DFT results

Compound & Space group & Case & Theory & Remark & Result \\
\hline
tetragonal Al2CS & I-42d, no. 122 & - & PBEsol & - & min. optical phonon freq. at Γ (imag. as negative) 184.1 cm⁻¹; mean electronic dielectric constant ε∞ 6.703; directionally averaged long-wavelength refractive index 2.589 \\
B19 IrMo & - & +2% biaxial (001) strain at constant perpendicular cell length & PBEsol & doubtful: differences from other cells or methods may come from unequal k-meshes, smearings or other settings & min. optical phonon freq. at Γ (imag. as negative) 79.86 cm⁻¹ \\
trigonal HgCd3S2Te2 & P3m1, no. 156 & +2% axial strain along [0001] at fixed cross-section & r2SCAN & - & min. optical phonon freq. at Γ (imag. as negative) 20.21 cm⁻¹ \\
orthorhombic GaAl2YN4 & Pmm2, no. 25 & - & PBEsol & - & min. optical phonon freq. at Γ (imag. as negative) 127.2 cm⁻¹; mean electronic dielectric constant ε∞ 5.973; directionally averaged long-wavelength refractive index 2.444 \\
tetragonal CuHg3 & I4/mmm, no. 139 & - & PET-MAD-S 1.6 (machine-learned potential) & - & min. optical phonon freq. at Γ (imag. as negative) -35.93 cm⁻¹ \\
A15 V3Si & Pm-3n & -3% uniaxial strain along [110] & PET-MAD-S 1.6 (machine-learned potential) & - & min. optical phonon freq. at Γ (imag. as negative) 173.1 cm⁻¹ \\
trigonal PbCdTeO6 & P312, no. 149 & - & PBEsol & - & min. optical phonon freq. at Γ (imag. as negative) 66.80 cm⁻¹ \\
cubic VAlO4 & F-43m, no. 216 & - & BLYP & - & min. optical phonon freq. at Γ (imag. as negative) 25.83 cm⁻¹ \\
TiPtCu4 & F-43m & +1.5% shear strain between [110] and [001] & PET-OMat-S (machine-learned potential) & - & min. optical phonon freq. at Γ (imag. as negative) 70.24 cm⁻¹ \\
orthorhombic CuRu3Ti4 & Pmmm, no. 47 & at the lattice parameters of Ti4Co3Cu & r2SCAN & - & min. optical phonon freq. at Γ (imag. as negative) 78.72 cm⁻¹ \\
orthorhombic CdSiPBi & I212121, no. 24 & - & LDA & - & min. optical phonon freq. at Γ (imag. as negative) 30.70 cm⁻¹ \\
SnGeO4 & Pmmm & - & LDA & - & min. optical phonon freq. at Γ (imag. as negative) 94.65 cm⁻¹ \\
orthorhombic RhW3 & Immm, no. 71 & - & PET-OMat-S (machine-learned potential) & - & min. optical phonon freq. at Γ (imag. as negative) 71.90 cm⁻¹ \\
tetragonal GaFeCo2 & P4/mmm, no. 123 & - & PBEsol & - & min. optical phonon freq. at Γ (imag. as negative) 128.3 cm⁻¹ \\
tetragonal WZn2CuAs4 & I-42m, no. 121 & - & HSE06 & - & min. optical phonon freq. at Γ (imag. as negative) 47.23 cm⁻¹ \\
CaPd2Ag4 & I4/mmm & - & PET-OMAD-S (machine-learned potential) & - & min. optical phonon freq. at Γ (imag. as negative) 62.17 cm⁻¹ \\
tetragonal Ag2Zr8InMg & I4/mmm, no. 139 & - & MACE-MPA-0 (machine-learned potential) & - & min. optical phonon freq. at Γ (imag. as negative) 63.45 cm⁻¹ \\
rhombohedral CrRb3O3F3 & R3, no. 146 & at the lattice parameters of Rb3MoO3F3 & HSE06 & - & min. optical phonon freq. at Γ (imag. as negative) 62.29 cm⁻¹ \\
rhombohedral SrCaICl3 & R3m, no. 160 & - & r2SCAN & - & min. optical phonon freq. at Γ (imag. as negative) 56.64 cm⁻¹; mean electronic dielectric constant ε∞ 2.991; directionally averaged long-wavelength refractive index 1.729; ne − no -0.026 \\
monoclinic Ga2B3N5 & Cm, no. 8 & - & PET-MAD-S 1.6 (machine-learned potential) & - & min. optical phonon freq. at Γ (imag. as negative) 162.2 cm⁻¹ \\
cubic TiCuPbH6 & F-43m, no. 216 & - & PET-OMat-S (machine-learned potential) & - & min. optical phonon freq. at Γ (imag. as negative) 90.86 cm⁻¹ \\
rhombohedral BiSn2SbS5 & R3m, no. 160 & - & rVV10 & - & min. optical phonon freq. at Γ (imag. as negative) 27.08 cm⁻¹ \\
monoclinic Au2ScLuO6 & P2/m, no. 10 & - & PBEsol & - & min. optical phonon freq. at Γ (imag. as negative) 45.54 cm⁻¹ \\
monoclinic Zn2K3RbSe4 & Cm, no. 8 & - & r2SCAN & - & min. optical phonon freq. at Γ (imag. as negative) 63.00 cm⁻¹; mean electronic dielectric constant ε∞ 3.947; directionally averaged long-wavelength refractive index 1.987 \\
Hf2Zr2Al3 & P6/mmm & - & PET-OMat-S (machine-learned potential) & - & min. optical phonon freq. at Γ (imag. as negative) 91.96 cm⁻¹ \\
orthorhombic MnC4 & Pnnm, no. 58 & at the lattice parameters of MnB4 & PBEsol & - & min. optical phonon freq. at Γ (imag. as negative) -404.2 cm⁻¹ \\
monoclinic Al4GaInN3P3 & Cm, no. 8 & -3% axial strain in the [100] direction & PBEsol & - & min. optical phonon freq. at Γ (imag. as negative) 86.32 cm⁻¹ \\
tetragonal BeCd4S5 & I-4m2, no. 119 & - & PET-MAD-S 1.6+D3(BJ) (machine-learned potential) & - & min. optical phonon freq. at Γ (imag. as negative) 35.86 cm⁻¹ \\
rhombohedral KRbSe6At2 & R3, no. 146 & - & r2SCAN & - & min. optical phonon freq. at Γ (imag. as negative) 10.88 cm⁻¹ \\
tetragonal AgMoZr2 & P4/mmm, no. 123 & - & SevenNet-l3i5 (machine-learned potential) & doubtful: it relaxed to a cell whose proportions differ from the given one's by over 8% & min. optical phonon freq. at Γ (imag. as negative) 89.80 cm⁻¹ \\
Ba3SnS4O & R3m & - & r2SCAN & - & min. optical phonon freq. at Γ (imag. as negative) 43.43 cm⁻¹ \\
Mo3S3Se2Te & Cm & +1.5% biaxial strain in the (001) plane & rVV10 & - & min. optical phonon freq. at Γ (imag. as negative) 87.16 cm⁻¹ \\